Calculated properties

Pr2(HPO3)3·H2O (P21/c), Ca on Pr's site, site 4e at 0.09 0.21 0.46 by r2SCAN with HSE06 band edges (remark: further charges may be stable) -> unpaired electron count excluding 4f shells at charge 0 1, unpaired electron count excluding 4f shells at charge -1 0.00
zirconium nitride Zr6N (P-3m1), (11-20) surface by r2SCAN -> E_surf 1.85 J/m^2
GaAl3N3P (Amm2) by r2SCAN -> maximum first-shell N–neighbour separation r_max 2.027 Å
RbZn2(BO3)Cl2 (R32), Cl vacancy by r2SCAN with HSE06 band edges -> transition level ε(+/0) measured from the VBM 3.99 eV, transition level ε(+/0) measured down from the CBM 1.61 eV, transition level ε(0/-) measured from the VBM 4.60 eV, transition level ε(0/-) measured down from the CBM 1.00 eV
InGaAs (In fraction 0.6875)/InAsP (P fraction 0.75) heterostructure, strained to InP (001) by HSE06 + SOC -> CBM of InAs0.25P0.75 relative to In0.6875Ga0.3125As 0.294 eV, VBM of In0.6875Ga0.3125As relative to InAs0.25P0.75 0.323 eV, computed band gap of In0.6875Ga0.3125As 0.477 eV, computed band gap of InAs0.25P0.75 1.094 eV
lithium hexafluorotitanate (P-31m) by r2SCAN -> lowest ω_opt(Γ) (< 0 if imaginary) 182.0 cm-1, mean high-frequency relative permittivity 2.461, n∞ (orientational average) 1.569, birefringence (ne − no) 0.014
Ca2GeP2 (P2_1/c) by r2SCAN -> elastic stiffness C44 33.2 GPa, elastic stiffness C55 29.4 GPa, elastic stiffness C66 32.7 GPa, elastic stiffness C15 6.9 GPa, elastic stiffness C25 -13.3 GPa, elastic stiffness C35 10.6 GPa
Cs2ZrIBr5 (I4mm) by r2SCAN+rVV10 -> absolute value of the nuclear quadrupole coupling constant of zirconium 7.56 MHz, highest zero-field quadrupole resonance frequency of the Zr nuclei 2.27 MHz, EFG tensor eigenvalue Vzz for I 19.9 ×10²¹ V/m², (Vxx − Vyy)/Vzz at the I site 0.00, absolute value of the nuclear quadrupole coupling constant of iodine 332 MHz, highest zero-field quadrupole resonance frequency of the I nuclei 99.5 MHz
cadmium mercury zinc sulfide CdHgZn5S7 (R3m) by HSE06 -> computed min. direct gap 1.959 eV, hole conductivity effective mass (directional harmonic mean) 0.566 m_0
vanadium carbide V6C5 (P3_112), calculated at 600 K by r2SCAN (remark: metallic, and in good metals electrons carry most of the heat; by PBEsol, their part is 13 W/(m K) at 300 K; the lattice part leaves out scattering by electrons, so may be too high) -> κL along a in a single 100 nm grain 12 W/mK, b-axis κph within one 100 nm crystallite 12 W/mK, lattice thermal conductivity κL of an individual 100 nm crystallite along the c axis 11 W/mK
V4SiC2 (Cmcm), carbon self-interstitial by r2SCAN -> binding energy of a single interstitial C atom -2.15 eV, relaxation volume of one C interstitial 7.0 Å³, M_tot(host cell + one C atom) − M_tot(host cell) 0.00 Bohr magnetons
Mg-Ag-Au compound Mg2Ag2Au (C2/m) by r2SCAN -> elastic stiffness C11 126 GPa, elastic stiffness C12 80.2 GPa, elastic stiffness C13 53.6 GPa, elastic stiffness C22 103 GPa, elastic stiffness C23 72.6 GPa, elastic stiffness C33 127 GPa
PdTe2 (P-3m1), +2% uniaxial strain along [11-20], other dimensions held by WC -> average DOS within approximately ±0.2 eV of the Fermi level 0.487 states/eV per atom, avg. Fermi velocity vF 6.217 10⁵ m/s
o-zirconium(IV) nitride by r2SCAN + SOC -> intrinsic charge-carrier density (ni, 900 K) 4e+16 per cm³
manganese mercury telluride Mn3HgTe4 (R3m) by r2SCAN+rVV10 (remark: not the ground state) -> CBM effective mass 0.06 m_0
Pd-Al-Ga compound Pd4Al3Ga3 (P2/m), (1+1) SL by PET-OMat-S (machine-learned potential) -> Hill shear modulus 46.13 GPa, Hill Young's modulus EH 121.8 GPa, Hill-averaged Poisson ratio 0.321, longitudinal wave velocity of the polycrystalline aggregate 4.935 km/s, transverse elastic wave velocity in the polycrystal 2.535 km/s, Debye characteristic temperature from elastic data 331.6 K